{"compound": "Ta₅Si₃N", "space_group": "P6₃/mcm, hexagonal", "method": "DFT (r2SCAN)", "unit cell volume [Å³]": 257.0, "number of atoms in the cell": 18}
{"compound": "FeRuCo₂Ni₂", "space_group": "Pm, monoclinic", "method": "PET-OMat-S (machine-learned potential)", "unit cell volume (Z = 1) [Å³]": 69.03}
{"compound": "MgLuNO", "space_group": "P4/mmm", "method": "DFT (LDA)", "unit cell volume [Å³]": 45.68, "number of formula units Z": 1, "volume per atom [Å³]": 11.42}
{"compound": "TaRhNi₂", "space_group": "P4/mmm, tetragonal", "method": "DFT (PBEsol)", "unit cell volume [Å³]": 50.92, "number of atoms in the cell": 4}
{"compound": "Cd4HgTe5", "space_group": "Cm", "method": "Stillinger-Weber (force field)", "unit cell volume [Å³]": 678.5, "number of formula units Z": 2, "volume per atom [Å³]": 33.92}
{"compound": "Cs(O₂)₄", "space_group": "C2/m, monoclinic", "method": "DFT (r2SCAN)", "unit cell volume (18 atoms) [Å³]": 301.5}
{"compound": "Cs4TiSnCl12", "space_group": "P4/mmm", "method": "DFT (PBEsol)", "unit cell volume (Z = 1) [Å³]": 540.1}
{"compound": "Li₉Mg₂CoO₃", "space_group": "P3̄m1, trigonal", "method": "DFT (PBEsol)", "unit cell volume [Å³]": 188.8, "number of atoms in the cell": 15}
{"compound": "In₂Al₄PSb₅", "space_group": "P3m1, trigonal", "method": "BEEF-vdW", "unit cell volume [Å³]": 370.8, "number of atoms in the cell": 12}
{"compound": "Sc₂Te₃", "space_group": "C2/m, monoclinic", "method": "optB86b-vdW", "unit cell volume (20 atoms) [Å³]": 582.2}
{"compound": "MgMnNi2N", "space_group": "P4/mmm", "method": "LAK", "remark": "doubtful", "unit cell volume [Å³]": 60.73, "number of atoms in the cell": 5}
{"compound": "Sc2AlInN4", "space_group": "Pmmm", "method": "DFT (PBEsol)", "unit cell volume [Å³]": 87.15, "number of formula units Z": 1}
{"compound": "LiFeBr₄", "space_group": "Cmmm, orthorhombic", "method": "hybrid DFT (HSE06)", "unit cell volume (Z = 2) [Å³]": 331.4}
{"compound": "GaAl4N5", "space_group": "I4/m", "method": "DFT (r2SCAN)", "unit cell volume [Å³]": 169.2, "number of formula units Z": 2}
{"compound": "rock salt KI", "method": "r2SCAN+rVV10, at 300 K with vibrations", "unit cell volume [Å³]": 355.4, "number of formula units Z": 4}
{"compound": "LiMnO₂", "space_group": "I4₁/amd, tetragonal", "method": "r2SCAN+U", "unit cell volume (Z = 4) [Å³]": 142.2}
{"compound": "Cs₃MnS₃", "space_group": "Cmce, orthorhombic", "method": "r2SCAN+rVV10", "unit cell volume [Å³]": 1875, "number of formula units Z": 8, "volume per atom [Å³]": 33.49}
{"compound": "CaYMn₂O₆", "space_group": "Pmc2₁, orthorhombic", "method": "r2SCAN+U", "unit cell volume (20 atoms) [Å³]": 216.4, "volume per atom [Å³]": 10.82}
{"compound": "Ta₆C₅Te", "space_group": "P3̄m1, trigonal", "method": "DFT (r2SCAN)", "unit cell volume (Z = 1) [Å³]": 151.3}
{"compound": "Ga₄NAsSb₂", "space_group": "P3m1, trigonal", "method": "DFT (PBEsol)", "unit cell volume [Å³]": 180.5, "number of atoms in the cell": 8, "volume per atom [Å³]": 22.56}
{"compound": "PdCuAuSn", "space_group": "Pmm2, orthorhombic", "method": "DFT (PBEsol)", "unit cell volume (Z = 2) [Å³]": 127.9}
{"compound": "Rh", "space_group": "R3̄m, rhombohedral", "method": "MEAM (force field)", "unit cell volume (hexagonal axes, 9 atoms) [Å³]": 123.5}
{"compound": "KLaSiS₄", "space_group": "P2₁, monoclinic", "method": "hybrid DFT (HSE06)", "unit cell volume [Å³]": 374.5, "number of formula units Z": 2}
{"compound": "NbN", "space_group": "Fm-3m", "method": "DFT (PBEsol)", "unit cell volume (8 atoms) [Å³]": 83.52}
{"compound": "Pd₂Ga", "space_group": "Pnma, orthorhombic", "method": "DFT (r2SCAN)", "unit cell volume [Å³]": 175.3, "number of formula units Z": 4}
{"compound": "Ba2Sr2Ta2O9", "space_group": "P-3m1", "method": "r2SCANh", "unit cell volume [Å³]": 228.6, "number of atoms in the cell": 15, "volume per atom [Å³]": 15.24}
{"compound": "B₄NP₂As", "space_group": "P3m1, trigonal", "method": "GFN1-xTB (tight binding)", "unit cell volume (8 atoms) [Å³]": 86.64}
{"compound": "LaO", "space_group": "I-43m", "method": "SOGGA", "unit cell volume [Å³]": 401.9, "number of formula units Z": 8}
{"compound": "ZrNbCAs", "space_group": "P-3m1", "method": "DFT (r2SCAN)", "unit cell volume [Å³]": 245.4, "number of formula units Z": 4}
{"compound": "AuAg₂Bi₂", "space_group": "Cmce, orthorhombic", "method": "MS2", "unit cell volume (20 atoms) [Å³]": 451.0}
{"compound": "Ti₃Al₂O", "space_group": "P4₁32, cubic", "method": "DFT (r2SCAN)", "unit cell volume (24 atoms) [Å³]": 326.2, "volume per atom [Å³]": 13.59}
{"compound": "Re₃N", "space_group": "P6̄m2, hexagonal", "method": "PET-OMat-S (machine-learned potential)", "unit cell volume [Å³]": 50.01, "number of formula units Z": 1}